DFT results

Task: estimate the HSE06 fit to orders result for mullite-type Bi2Fe4O9 (transition: Néel).
Answer: Curie-Weiss temperature by the fit to orders in HSE06 -870 K

Task: estimate the r2SCAN result for LaAgAl3 [Cmcm].
Answer: field gradient Vzz (La) 4.69 ×10²¹ V/m², field gradient's asymmetry (La) 0.14, quadrupole coupling size (La) 23.4 MHz, highest NQR line (La) 5.00 MHz, field gradient Vzz (Ag) -2.23 ×10²¹ V/m² and field gradient's asymmetry (Ag) 0.88

Task: estimate the r2SCAN result for NdPd2Si [Pnma].
Answer: shear modulus 42.0 GPa, Young's modulus 113 GPa, Poisson ratio 0.35, density 8.64 g/cm³, hydrostatic bulk modulus 124 GPa and universal anisotropy index 0.23

Task: estimate the r2SCAN result for YNi2Al5 [Immm].
Answer: volume 16 Å³/atom

Task: estimate the r2SCAN+DMFT at 600 K with a fixed double counting, paramagnetic result for BaNiZn2 [Cmcm].
Answer: paramagnet's gap by DMFT 0.0 eV, mass enhancement by DMFT 1.06, electronic heat capacity coefficient γ by DMFT, per formula unit 4.9 mJ/(mol K²), largest instantaneous local moment along one axis by DMFT 0.81 μB and paramagnet's largest lasting local moment along one axis by DMFT 0.03 μB

Q: What does r2SCAN give for NbV2P [Cmcm]?
A: The net moment is 0.0 μB/atom.

Q: What does r2SCAN+rVV10 give for amorphous Si–Zn–O (29.1 at.% Si, 6.4 at.% Zn and 64.5 at.% O) (remark: a learned potential made the glass; this method failed its lab check; its conductivities tend to be low)?
A: The Allen-Feldman thermal conductivity at 300 K is 0.849 W/(m K) and the thermal diffusivity at 300 K is 0.484 mm²/s.

Task: estimate the rSCAN result for ordered CdSe0.5Te0.5 [Pmn2_1].
Answer: calculated smallest direct gap 0.812 eV

Q: What does r2SCAN give for LaYB12 [P4/mmm]?
A: The electrons per atom (filled shells, B 2p) is 2.4 and the band centre from the Fermi level (filled shells, B 2p) is -6.04 eV.

Q: What does r2SCAN+rVV10 give for Ag2HgSiTe4 [I-42m]?
A: The rms displacement at 298 K (Ag, c) is 0.204 Å, the rms displacement at 298 K (Ag, perpendicular to c) is 0.194 Å, the rms displacement at 298 K (Hg, c) is 0.202 Å, the rms displacement at 298 K (Hg, perpendicular to c) is 0.183 Å, the rms displacement at 298 K (Si, c) is 0.117 Å and the rms displacement at 298 K (Si, perpendicular to c) is 0.113 Å.

Q: What does r2SCAN+rVV10 give for TlCrGeSe3 [P2_1/m]?
A: The mean spins with what they induce (Cr) is 3 μB.

Task: estimate the HSE06 result for the complex formed by an In dopant on a Ga site and an In dopant on a Ga site in beta-Ga2O3 [C2/m].
Answer: binding energy (positive if they attract) (Fermi level at the host's own trapped hole's level) 0.01 eV, binding energy (positive if they attract) (Fermi level at mid-gap) 0.01 eV, binding energy (positive if they attract) (Fermi level at the conduction band's bottom) 0.01 eV and binding energy (positive if they attract) (between neutral defects) 0.01 eV

Q: What does r2SCAN give for Mg3AgSn2 [P4/mmm]?
A: The states at Fermi level with spin-orbit coupling is 0.41 per eV per atom.

Task: estimate the HSE06 + spin-orbit coupling result for holes in InAlSe2 [I4/mcm].
Answer: Seebeck coefficient at 900 K (doping 1e+18 per cm³) -1 μV/K, Seebeck coefficient at 900 K (doping 1e+19 per cm³) 1 μV/K, Seebeck coefficient at 900 K (doping 1e+20 per cm³) 20 μV/K and Seebeck coefficient at 900 K (doping 1e+21 per cm³) 73 μV/K

Q: What does r2SCAN+rVV10 give for C2H4O2N2 [P2_1/c]?
A: The elastic constant (C44) is 29.2 GPa, the elastic constant (C55) is 15.7 GPa, the elastic constant (C66) is 11.4 GPa, the elastic constant (C15) is 3.6 GPa, the elastic constant (C25) is 4.2 GPa and the elastic constant (C35) is 25.3 GPa.

Task: estimate the r2SCAN with HSE06 band edges result for C on O's site in P4ON6 [Pnnm].
Answer: transition level above valence band (0/-1) 2.79 eV, transition level below conduction band (0/-1) 3.22 eV, transition level above valence band (-1/-2) 4.02 eV and transition level below conduction band (-1/-2) 2.00 eV

Q: What does r2SCAN+rVV10 give for YAl3S6 [Pa-3]?
A: The density is 2.67 g/cm³, the energy above competing phases is 59 meV/atom and the cohesive energy is 4.91 eV/atom.

Task: estimate the r2SCAN result for Al2Ti3Si2O13 [P312].
Answer: hydrostatic piezoelectric coefficient 0.0 pC/N, largest piezoelectric shear coefficient 1.2 pC/N and largest coupling of a shear thickness vibration 0.0 %

Q: What does r2SCAN+rVV10 with HSE06 band edges give for P6_3mc GaN (10-10)/Immm K2PtS2 (011)?
A: The valence offset (film less substrate) is -0.551 eV and the conduction offset (film less substrate) is 0.244 eV.

Task: estimate the r2SCAN shifted to the HSE06 gap result for BaAl4S7 [Pmn2_1].
Answer: onset of direct absorption at 1 per μm 4.58 eV, calculated onset above band gap 0.43 eV, onset of direct absorption at 10 per μm 4.98 eV, direct absorption at 589 nm 0.00 per μm and efficiency of an ideal solar cell 0.5 μm thick by direct absorption 0.0 %

Q: What does r2SCAN+rVV10 give for a random alloy of GeS0.375Se0.625 [Pnma]?
A: The mixing energy is 4.1 meV/atom, the interaction parameter is 0.035 eV per shared site, the density is 4.89 g/cm³ and the volume above Vegard's law is 0.5 %.

Task: estimate the RS-DDH result for HgPbCl6 [R-3].
Answer: calculated smallest direct gap 1.959 eV

Task: estimate the r2SCAN result for Sb4O4(SO4)(OH)2 [Pca21].
Answer: calculated least direct gap with spin-orbit coupling 3.88 eV

Task: estimate the r2SCAN result for ordered Sr0.5Ca0.5NiAgSi2 [C222].
Answer: mean distance from Sr to its 16 nearest neighbours 3.239 Å

Task: estimate the r2SCAN+U result for Fe4OF6 [C2/c].
Answer: energy above hull 36 meV/atom and density 4.62 g/cm³

Q: What does r2SCAN give for KErMo2O8 [Pbcn] (remark: 4f levels left out)?
A: The energy above hull is 0.0 meV/atom and the density is 4.76 g/cm³.

Q: What does HSE06 give for NiPt3 [C2/m]?
A: The calculated band gap is 0.0 eV.

Q: What does r2SCAN give for HfGa2Al [I-4m2]?
A: The nearest neighbours (Ga–Al) is 2.73 Å and the nearest neighbours (Hf–Ga) is 2.73 Å.

Task: estimate the r2SCAN result for TiCoIr2 [P4/mmm].
Answer: absorption of a small sphere in water (400 to 700 nm) 6.8 μm²/μm³ and absorption of a small sphere in water (700 to 1350 nm) 4.0 μm²/μm³

Task: estimate the r2SCAN+rVV10 result for Pm-3m TmTl (110) on top of C2/m CuAl (10-1).
Answer: work of separation 2.24 J/m², shortest distance across 2.54 Å and contact potential -0.532 eV

Q: What does r2SCAN shifted to the HSE06 gap give for BeGeAsP [I2_12_12_1]?
A: The refractive index at 589 nm (along a) is 3.56, the refractive index at 589 nm (along b) is 3.55 and the refractive index at 589 nm (along c) is 3.49.

Task: estimate the r2SCAN result for the In 3d core level of InOF [Fddd] (reference: indium, in space group 139).
Answer: binding energy from the valence band top 442.81 eV, binding energy shift -1.09 eV, initial state part of the shift -3.08 eV and screening part of the shift 1.98 eV